Simulation summary

With r2SCAN meta-GGA, we obtain for LuPu2O4 (Fd-3m) a saturation magnetization of 1.12 T and a spin polarisation at the Fermi level of 100 %.
Calculations on C$_{18}$H$_{12}$Br$_{5}$Fe$_{2}$N$_{6}$S$_{6}$ (R3) with r2SCAN+rVV10 yield a saturation magnetization of 0.080 T.
Calculations on TlNp6O18 (P1) with r2SCAN+U yield a saturation magnetization of 0.026 T.
With r2SCAN+rVV10, we obtain for Bi$_{2}$CoLa$_{6}$ (Amm2) a saturation magnetization of 0.053 T and a spin polarisation at the Fermi level of 29 %.
With r2SCAN meta-GGA, we obtain for Cu$_{2}$Ni$_{3}$Pd$_{4}$ (C2/m) a saturation magnetization of 0.36 T and a spin polarisation at the Fermi level of -65 %.
With r2SCAN+U, we obtain for Br$_{7}$Ce$_{2}$Na$_{2}$ (Imm2) a saturation magnetization of 0.11 T.
With r2SCAN meta-GGA, we obtain for BaO$_{12}$Pd$_{6}$ (C2/m) a saturation magnetization of 0.099 T and a spin polarisation at the Fermi level of 91 %.
With r2SCAN+rVV10, we obtain for Rb3Pa2UAs6 (C2/m) a saturation magnetization of 0.031 T.
Calculations on Cu$_{2}$F$_{9}$FeK$_{3}$ (P$\bar{3}$m1) with r2SCAN+U yield a saturation magnetization of 0.17 T and a spin polarisation at the Fermi level of -45 %.
Calculations on Sc2Pt3Al9 (C2/c) with r2SCAN meta-GGA yield a saturation magnetization of 0.053 T and a spin polarisation at the Fermi level of 87 %.
Calculations on Cl$_{8}$KPuSn$_{2}$ (P$\bar{1}$) with r2SCAN+U yield a saturation magnetization of 0.15 T.
Calculations on Bi$_{5}$SnY$_{8}$ (I$\bar{4}$) with r2SCAN+rVV10 yield a saturation magnetization of 0.14 T and a spin polarisation at the Fermi level of 93 %.
Calculations on Ag$_{3}$F$_{8}$Sn (C222) with r2SCAN meta-GGA yield a saturation magnetization of 0.054 T and a spin polarisation at the Fermi level of -95 %.
With r2SCAN meta-GGA, we obtain for CrCo4Ni (P4/mmm) a saturation magnetization of 1.35 T and a spin polarisation at the Fermi level of -30 %.
With r2SCAN meta-GGA, we obtain for CeNiP (P6$_{3}$/mmc) a saturation magnetization of 0.22 T and a spin polarisation at the Fermi level of 65 %.
Calculations on BaGaSr (I4mm) with r2SCAN+rVV10 yield a saturation magnetization of 0.023 T and a spin polarisation at the Fermi level of 33 %.
Calculations on Mn$_{4}$NiO$_{8}$ (C2/m) with r2SCAN+U yield a saturation magnetization of 0.96 T.
With r2SCAN+U, we obtain for Cl$_{8}$Na$_{2}$SnU (P2/m) a saturation magnetization of 0.066 T.
With r2SCAN meta-GGA, we obtain for MnN$_{4}$Sr$_{3}$ (P1) a saturation magnetization of 0.088 T and a spin polarisation at the Fermi level of 100 %.
With r2SCAN meta-GGA, we obtain for Cl$_{6}$IrLiNa (P$\bar{3}$1c) a saturation magnetization of 0.057 T and a spin polarisation at the Fermi level of -100 %.
With r2SCAN meta-GGA, we obtain for EuLu$_{2}$S$_{3}$ (P$\bar{3}$m1) a saturation magnetization of 0.65 T and a spin polarisation at the Fermi level of 15 %.
Calculations on Ba$_{2}$CeO$_{6}$Ta (C2/m) with r2SCAN+U yield a saturation magnetization of 0.073 T.
Calculations on CoFePdPt (I$\bar{4}$m2) with r2SCAN meta-GGA yield a saturation magnetization of 1.29 T and a spin polarisation at the Fermi level of -41 %.
With r2SCAN meta-GGA, we obtain for Ca$_{11}$Sr (P6/mmm) a saturation magnetization of 0.014 T and a spin polarisation at the Fermi level of -7 %.